At the BEEF-vdW level, Sc₄SnC₂Sb (space group P6̄m2) shows a cell volume (8 atoms) of 146.7 Å³.
At the GGA-PBE level, Ba₂HfNbO₆ (space group P4/mmm) shows a cell volume (10 atoms) of 144.9 Å³ and a volume per atom of 14.49 Å³.
At the GGA-PBE level, CaCrO4 (space group I41/amd) shows a cell volume of 339.9 Å³ and a number of formula units Z of 4.
At the LDA level, Sn₄AlInN₂ (space group P6̄m2) shows a cell volume of 154.3 Å³, a number of atoms in the cell of 8 and a volume per atom of 19.28 Å³.